DFT results

Task: estimate the r²SCAN result for Al2HfSi in Cmcm.
Answer: imaginary part of the dielectric constant due to interband transitions at 3 eV 23 and imaginary part of the dielectric constant due to interband transitions at 5 eV 11

Task: estimate the r²SCAN result for MoNb in Imma.
Answer: imaginary part of the dielectric constant due to interband transitions at 0.5 eV 50, imaginary part of the dielectric constant due to interband transitions at 0.75 eV 62, imaginary part of the dielectric constant due to interband transitions at 1 eV 46, imaginary part of the dielectric constant due to interband transitions at 1.25 eV 35, imaginary part of the dielectric constant due to interband transitions at 1.5 eV 29 and imaginary part of the dielectric constant due to interband transitions at 2 eV 25